DFT results

Crystal, Space group, Method, Result
intermetallic Y₅ZrBi₆, C2/m, r²SCAN+rVV10, mean Bader basin volume (Y) 17.3 Å³; mean Bader basin volume (Zr) 17.7 Å³; mean Bader basin volume (Bi) 42.9 Å³
CuPS₅Ta, P1̄, r²SCAN+rVV10, mean Bader basin volume (Cu) 12.8 Å³; mean Bader basin volume (Ta) 12.6 Å³; mean Bader basin volume (P) 10.1 Å³; mean Bader basin volume (S) 26.4 Å³
C (carbon), P6₃/mmc, r²SCAN+rVV10, mean Bader basin volume (C) 8.9 Å³
intermetallic Mn₂Pd₉In, P4/mmm, r2SCAN meta-GGA, mean Bader basin volume (Mn) 10.9 Å³; mean Bader basin volume (Pd) 16.3 Å³; mean Bader basin volume (In) 14.4 Å³
cesium yttrium protactinium selenide Cs₂Y₂PaSe₆, C2/m, r²SCAN+rVV10, mean Bader basin volume (Cs) 38.6 Å³; mean Bader basin volume (Y) 15.3 Å³; mean Bader basin volume (Pa) 21.4 Å³; mean Bader basin volume (Se) 39.0 Å³
cobalt ruthenium telluride CoRuTe₄, P2₁/c, r2SCAN meta-GGA, mean Bader basin volume (Co) 13.0 Å³; mean Bader basin volume (Ru) 17.6 Å³; mean Bader basin volume (Te) 25.5 Å³
intermetallic Ca₂Cu₃InGa₄, P4̄m2, r2SCAN meta-GGA, mean Bader basin volume (Ca) 14.2 Å³; mean Bader basin volume (Cu) 18.2 Å³; mean Bader basin volume (In) 22.8 Å³; mean Bader basin volume (Ga) 20.1 Å³
lead scandium sulfide PbSc₂S₄, Pnma, r2SCAN meta-GGA, mean Bader basin volume (Pb) 22.7 Å³; mean Bader basin volume (Sc) 10.2 Å³; mean Bader basin volume (S) 27.2 Å³